Computed values

Formula & Symmetry & System & Functional & Result \\
\hline
La$_5$Sn$_4$ intermetallic & C2/m, monoclinic & - & r2SCAN meta-GGA & states at the Fermi level per eV per atom of its element (La 5d) 0.79; states at the Fermi level per eV per atom of its element (La 4f) 0.061; states at the Fermi level per eV per atom of its element (Sn 5s) 0.008; states at the Fermi level per eV per atom of its element (Sn 5p) 0.15 \\
AlWTiHf2N5 & Imm2, orthorhombic & ε_[010] = -2%, uniaxial & PET-OMat-S (machine-learned potential) & energy relative to the unstrained cell 6.701 meV/atom; uniaxial stress, positive in tension -10.74 GPa \\
MnO(OH) & Pnma & at 300 K & r2SCAN+U & median speed (heat carriers along the best direction) 4.1 km/s; median lifetime (heat carriers along the best direction) 9.1 ps \\
La3BO3N2 & Pnma & (101) surface, ending in LaN over O, from the bulk band edges & r2SCAN meta-GGA & surface electron affinity 1.98 eV \\